The neutral V_Nb defect (site 2 of 2) in ZrNb4CrC6 in P2/m (24-atom supercell) was studied in PBEsol (remark: not the ground state), where its D(E) averaged from about 0.4 eV below to about 0.4 eV above E_F equals 0.394 states/eV per atom, its total spin magnetic moment of the cell equals 0.000 Bohr magnetons and its largest local spin magnetic moment μ_spin equals 0.000 Bohr magnetons.

The Nb_Ta defect in Ta2RhC in R-3m (substituted fraction x = 1/14) was studied in mBEEF, where its D(E) averaged from about 0.4 eV below to about 0.4 eV above E_F equals 0.538 states/eV per atom.

HfTaC2 in P3m1 was studied in HSE06, where its D(E) averaged from about 0.4 eV below to about 0.4 eV above E_F equals 0.182 states/eV per atom.

HfZrV6Ge4 in Amm2 ((001)-plane biaxial strain: +1.2%) was studied in HISS (remark: doubtful: the average over energy may be far from the value at the Fermi level itself, and can even change the other way), where its D(E) averaged from about 0.4 eV below to about 0.4 eV above E_F equals 0.265 states/eV per atom.

Within r2SCAN-L, Nb6PtAl in Pm-3 is found to have a D(E) averaged from about 0.4 eV below to about 0.4 eV above E_F of 1.185 states/eV per atom.

Ge substituting for In in SrIr2In2 in I4/mmm (1 in 10) was studied in PBEsol, where its D(E) averaged from about 0.4 eV below to about 0.4 eV above E_F equals 0.542 states/eV per atom.

Within r2SCAN+rVV10, Co3NiSi8 in Pm-3m is found to have a D(E) averaged from about 0.4 eV below to about 0.4 eV above E_F of 0.276 states/eV per atom.

MnPdNi2 in C2/m was studied in PBEsol, where its D(E) averaged from about 0.4 eV below to about 0.4 eV above E_F equals 1.107 states/eV per atom, its spin polarization near E_F equals 8.65 %, its largest normal-mode wavenumber at the simulation cell's Brillouin-zone center equals 281.1 cm⁻¹ and its largest local spin magnetic moment μ_spin equals 3.385 Bohr magnetons.